DFT results

DFT-r2SCAN run on MgZr4O9 (space group C2/m) finished: maximum polar LO phonon wavenumber = 792 1/cm
r2SCAN+U+rVV10 run on Cs3MnCl7 (space group P4/mbm) finished: calculated direct band gap = 0.99 eV
DFT-r2SCAN run on Sc2Fe3Al (space group R-3m) finished: avg. Bader vol. (Sc) = 11.5 Å^3, avg. Bader vol. (Fe) = 18.6 Å^3, avg. Bader vol. (Al) = 13.1 Å^3
r2SCAN+U run on GdTiO3 (space group Pnma) finished: formation energy per atom = -3.55 eV per atom
r2SCAN+rVV10 with HSE06 band edges run on Cd7ZnTe8 (space group F-43m), F on Te's site, site 16e at 0.38 0.38 0.38 finished: FWHM at 300 K of the luminescence from electron capture by a centre of charge 0 = 0.39 eV
DFT-r2SCAN run on BiAl2S4 (space group P4/nnc), temp. 600 K finished: lattice thermal conductivity κ_L = 2.7 W/mK, lattice thermal conductivity κ_l in the absence of isotopic disorder = 2.7 W/mK, lattice thermal conductivity of a polycrystal with 100 nm grains = 1.9 W/mK, lattice heat diffusivity = 1.7 mm²/s, ρc_v = 1.61 MJ/(m³ K), anharmonic phonon linewidth as a percentage of phonon frequency (weighted by heat capacity) = 3.4
DFT-HSE06 run on Ti5CrN6(010) surface (space group C2/m), d_slab = 4.4 Å (remark: not the ground state; doubtful: it includes the strain energy of another functional's geometry) finished: γ_surf = 3.12 J/m²
RPA+ on r2SCAN's orbitals run on 3C-carborundum, migration of the Ca interstitial, charge state +2 (remark: this method missed its lab check) finished: migration energy E_m for 3D transport = 1.26 eV
r2SCAN+rVV10 run on Sr2CaP2 (space group Cmc2_1) finished: electron effective mass m_n* (density of states) = 0.52 m₀, effective density of states in the conduction band at 300 K = 9.4e+18 cm⁻³, energy difference between the first and second conduction bands = 0.73 eV, valence-band hole effective mass = 0.71 m₀, density of states effective mass of holes = 1.1 m₀, 300 K effective density of valence-band states N_V = 2.8e+19 cm⁻³
r2SCAN+rVV10 run on MnZnAl3Sb3Te2 (space group R3m) finished: G-modulus = 24 GPa, Young's modulus = 63 GPa
r2SCAN+rVV10 run on TaIrTe4 (tantalum iridium tetratelluride) (space group Cm) finished: elastic stiffness constant C46 = -7.6 GPa
HISS run on CdPtSn2O6 (space group Cmmm), at 6 gigapascals finished: cell volume per atom = 11.9 Å^3/atom
DFT-r2SCAN run on TlY(SeO4)2 (space group P-3m1) finished: electron effective mass m_n* (density of states) = 0.65 m₀, effective density of states in the conduction band at 300 K = 1.3e+19 cm⁻³, energy difference between the first and second conduction bands = 1.05 eV, valence-band hole effective mass = 12 m₀, density of states effective mass of holes = 19 m₀, 300 K effective density of valence-band states N_V = 2e+21 cm⁻³
r2SCAN+SOC run on LiMnAlF6 (space group P-31c) finished: magnetocrystalline anisotropy K = -0.17 MJ/m³, magnetocrystalline energy = -0.10 meV per magnetic atom
DFT-HSE06 run on ordered LiVSe0.5S1.5 (space group P3m1) finished: calculated electronic band gap = 0.65 eV
DFT-r2SCAN run on Sc4GaGeC2 (space group P-6m2) finished: L* = 77, CIELAB a* (+ red, − green) = 0.00, CIELAB yellow-blue coordinate b* = 10, chroma in the CIE L*a*b* colour space = 10